formula, space group, case, method, result
MgZn2N2, #164, "neutral vacant magnesium site, Mg-rich growth conditions", DFT (r2SCAN), formation energy without structural relaxation 5.32 eV; total magnetic moment change ΔM 0.0 Bohr magnetons
CuB2S4O16, #2, "neutral vacant copper site, Cu-rich growth conditions", DFT (r2SCAN), formation energy without structural relaxation 5.50 eV
Bi4O7, #2, "neutral vacant oxygen site, 2i, frac. coords. 0.29 0.05 0.44, μ_O at the O-rich limit", DFT (r2SCAN), formation energy without structural relaxation 2.17 eV; total magnetic moment change ΔM 0.0 Bohr magnetons
Pt3Si, Pnma, "neutral Si vacancy, Si-rich", DFT (r2SCAN), formation energy without structural relaxation 2.82 eV; total magnetic moment change ΔM 0.0 Bohr magnetons
Mo5Al22, #43, "neutral vacant molybdenum site, 16b position, fractional coordinates (0.03, 0.14, 0.77), molybdenum-rich conditions", DFT (r2SCAN), formation energy without structural relaxation 3.16 eV; total magnetic moment change ΔM 0.0 Bohr magnetons
La2Mg16Ag, #160, "neutral vacant lanthanum site, Wyckoff 3a, (x, y, z) = (0, 0, 0.34), La-rich chemical potentials", DFT (r2SCAN), formation energy without structural relaxation 3.05 eV; total magnetic moment change ΔM 0.0 Bohr magnetons
strontium pyrotantalate (Sr2Ta2O7), #36, "neutral vacant strontium site, Wyckoff 4a, (x, y, z) = (0, 0.05, 0), Sr-rich chemical potentials", DFT (r2SCAN), formation energy without structural relaxation 10.68 eV
Ta3Co3C, #227, "neutral vacant cobalt site, Wyckoff position 32e at (0.2, 0.2, 0.2), Co-rich limit", DFT (r2SCAN), formation energy without structural relaxation 2.17 eV
Cu2ZnSiSe4, Pmn21, "neutral Si vacancy, Si-rich", DFT (r2SCAN), formation energy without structural relaxation 3.42 eV
sulvanite-type copper vanadium telluride, -, "neutral vacant copper site, Cu-rich growth conditions", r2SCAN+rVV10, formation energy without structural relaxation 0.95 eV
Ti3W, #225, "neutral vacant titanium site, Wyckoff 8c, x = 0.25, y = 0.25, z = 0.25, titanium-rich", DFT (r2SCAN), formation energy without structural relaxation 3.24 eV
Nb2B3, #63, "neutral vacant boron site, Wyckoff 4c, x = 0, y = 0.48, z = 0.25, boron-rich", DFT (r2SCAN), formation energy without structural relaxation 0.92 eV; total magnetic moment change ΔM 0.0 Bohr magnetons
Cu3V2O8, P21/c, "neutral V vacancy, V-rich", DFT (r2SCAN), formation energy without structural relaxation 14.73 eV; total magnetic moment change ΔM 1 Bohr magnetons
Heusler Ni2ZrSn, -, "neutral vacant zirconium site, Zr-rich growth conditions", DFT (r2SCAN), formation energy without structural relaxation 3.21 eV; total magnetic moment change ΔM 0.0 Bohr magnetons
Ba4MgAu, #2, "neutral vacant magnesium site, Mg-rich growth conditions", DFT (r2SCAN), formation energy without structural relaxation 0.63 eV
IrAg2Zn3, #65, "neutral vacant zinc site, Wyckoff position 4l (0, 0.5, 0.24), in the Zn-rich limit", DFT (r2SCAN), formation energy without structural relaxation 1.26 eV; total magnetic moment change ΔM 0.0 Bohr magnetons
IrSn2, #225, "neutral vacant tin site, Sn-rich growth conditions", DFT (r2SCAN), formation energy without structural relaxation 2.27 eV; total magnetic moment change ΔM 0.0 Bohr magnetons
Pt2Te3, #166, "neutral vacant platinum site, Wyckoff 6c, x = 0, y = 0, z = 0.15, platinum-rich", r2SCAN+rVV10, formation energy without structural relaxation 2.42 eV; total magnetic moment change ΔM 0.0 Bohr magnetons
Zr3Ti2Ga3, #193, "neutral vacant titanium site, Ti-rich growth conditions", DFT (r2SCAN), formation energy without structural relaxation 3.30 eV; total magnetic moment change ΔM -1.8 Bohr magnetons
V5Ge3B, #193, "neutral vacant boron site, B-rich growth conditions", DFT (r2SCAN), formation energy without structural relaxation 1.13 eV; total magnetic moment change ΔM 0.2 Bohr magnetons
BaAu3Ge, #129, "neutral vacant barium site, Ba-rich growth conditions", DFT (r2SCAN), formation energy without structural relaxation 3.56 eV
Ba3Ge2B6O16, #2, "neutral vacant oxygen site, 2i, frac. coords. 0.29 0.96 0.68, μ_O at the O-rich limit", DFT (r2SCAN), formation energy without structural relaxation 5.20 eV; total magnetic moment change ΔM 0.0 Bohr magnetons
arsenic selenide (As2Se3), #12, "neutral vacant arsenic site, 4i, frac. coords. 0.12 0 0.43, μ_As at the As-rich limit", r2SCAN+rVV10, formation energy without structural relaxation 2.71 eV
tetragonal lithium indium oxide, -, "neutral vacant lithium site, Li-rich growth conditions", DFT (r2SCAN), formation energy without structural relaxation 5.38 eV